Formula, Symmetry, Theory, Result
"WSe2, doped with 10^19.6 cm⁻³ Ti, grown at 600 °C with anion share 0", -, r2SCAN, acceptor ionization energy E_A 0.213 eV; log₁₀ of the solubility C_sol in cm⁻³ 17.83; supersaturation of the dopant 0.607 eV
B2NP, P3m1, PET-OMat-S (machine-learned potential), minimum optical phonon frequency ω_min at the Γ point (imaginary modes negative) 269.9 cm^-1; orientation-averaged phonon thermal conductivity at 300 K 39.85 W m-1 K-1; κ_L perpendicular to c at 300 K 35.29 W m-1 K-1; κ_L along the c axis at 300 K 48.97 W m-1 K-1; average lattice thermal conductivity of the isotopically pure crystal at 300 K 41.08 W m-1 K-1